First-principles data

## MnGeF<sub>6</sub> (space group P2<sub>1</sub>/c, monoclinic)
r²SCAN+U results
electron density-of-states effective mass: 0.60 m0
effective density of states in the conduction band at 300 K: 1.2e+19 cm^-3
energy of the next same-spin conduction band above the lowest conduction band: 1.42 eV
effective mass of holes: 4.5 m0
m<sub>h</sub>* (DOS): 6.4 m0
N<sub>v</sub> at 300 K: 4e+20 cm^-3

## Rb<sub>2</sub>Ni<sub>3</sub>Se<sub>4</sub> (space group Fmmm, orthorhombic)
r²SCAN+rVV10 results
electron density-of-states effective mass: 2.0 m0
effective density of states in the conduction band at 300 K: 6.9e+19 cm^-3
energy separation between the two lowest conduction bands: 0.45 eV
effective mass of holes: 1.5 m0
m<sub>h</sub>* (DOS): 3.6 m0
N<sub>v</sub> at 300 K: 1.7e+20 cm^-3

## NaInSiF<sub>6</sub> (space group P312, trigonal)
r2SCAN results
electron density-of-states effective mass: 2.1 m0
effective density of states in the conduction band at 300 K: 7.6e+19 cm^-3
energy separation between the two lowest conduction bands: 1.04 eV
effective mass of holes: 2.0 m0
m<sub>h</sub>* (DOS): 2.9 m0
N<sub>v</sub> at 300 K: 1.2e+20 cm^-3

## LiAgP<sub>2</sub>S<sub>6</sub> (space group C2/c, monoclinic)
r2SCAN results
electron density-of-states effective mass: 1.4 m0
effective density of states in the conduction band at 300 K: 4e+19 cm^-3
energy separation between the two lowest conduction bands: 0.12 eV
effective mass of holes: 1.9 m0
m<sub>h</sub>* (DOS): 3.5 m0
N<sub>v</sub> at 300 K: 1.6e+20 cm^-3

## Li4TaN3 (space group Ibca)
r2SCAN results
electron density-of-states effective mass: 1.7 m0
effective density of states in the conduction band at 300 K: 5.7e+19 cm^-3
energy separation between the two lowest conduction bands: 0.13 eV
effective mass of holes: 2.7 m0
m<sub>h</sub>* (DOS): 4.4 m0
N<sub>v</sub> at 300 K: 2.3e+20 cm^-3

## CsMn<sub>2</sub>F<sub>6</sub> (space group Imma, orthorhombic)
r²SCAN+U results
electron density-of-states effective mass: 0.54 m0
effective density of states in the conduction band at 300 K: 9.9e+18 cm^-3
energy of the next same-spin conduction band above the lowest conduction band: 0.12 eV
exchange splitting between the conduction band minima of the two spin channels: 3.01 eV
effective mass of holes: 1.0 m0
m<sub>h</sub>* (DOS): 0.58 m0

## HgBeS<sub>2</sub> (space group P-4m2, tetragonal)
r2SCAN results
electron density-of-states effective mass: 0.20 m0
effective density of states in the conduction band at 300 K: 2.2e+18 cm^-3
energy separation between the two lowest conduction bands: 2.35 eV
effective mass of holes: 0.75 m0
m<sub>h</sub>* (DOS): 1.4 m0
N<sub>v</sub> at 300 K: 4.1e+19 cm^-3

## C<sub>26</sub>H<sub>39</sub>Cl<sub>2</sub>N<sub>2</sub>O<sub>4</sub>Sc (space group C2, monoclinic)
r²SCAN+rVV10 results
electron density-of-states effective mass: 16 m0
effective density of states in the conduction band at 300 K: 1.7e+21 cm^-3
energy separation between the two lowest conduction bands: 0.27 eV
effective mass of holes: 30 m0
m<sub>h</sub>* (DOS): 12 m0
N<sub>v</sub> at 300 K: 1.1e+21 cm^-3

## C<sub>2</sub>H<sub>7</sub>NO<sub>2</sub>S (space group P2<sub>1</sub>/c, monoclinic)
r²SCAN+rVV10 results
electron density-of-states effective mass: 0.90 m0
effective density of states in the conduction band at 300 K: 2.1e+19 cm^-3
energy separation between the two lowest conduction bands: 0.77 eV
effective mass of holes: 4.3 m0
m<sub>h</sub>* (DOS): 6.4 m0
N<sub>v</sub> at 300 K: 4.1e+20 cm^-3

## NaMnPuCl<sub>6</sub> (space group P-31c, trigonal)
r²SCAN+U+rVV10 results
electron density-of-states effective mass: 21 m0
effective density of states in the conduction band at 300 K: 2.5e+21 cm^-3
energy of the next same-spin conduction band above the lowest conduction band: 0.09 eV
m<sub>h</sub>* (DOS): 25 m0
N<sub>v</sub> at 300 K: 3.1e+21 cm^-3
energy separation to the next valence band of the same spin: 0.06 eV

## Ba2SrMoO6 (space group P21/c)
r2SCAN results
electron density-of-states effective mass: 1.5 m0
effective density of states in the conduction band at 300 K: 4.4e+19 cm^-3
energy separation between the two lowest conduction bands: 0.00 eV
effective mass of holes: 5.7 m0
m<sub>h</sub>* (DOS): 7.6 m0
N<sub>v</sub> at 300 K: 5.3e+20 cm^-3

## Ca2In2O5 (space group Pnma)
r2SCAN results
electron density-of-states effective mass: 0.38 m0
effective density of states in the conduction band at 300 K: 5.8e+18 cm^-3
energy separation between the two lowest conduction bands: 0.65 eV
effective mass of holes: 1.2 m0
m<sub>h</sub>* (DOS): 2.7 m0
N<sub>v</sub> at 300 K: 1.1e+20 cm^-3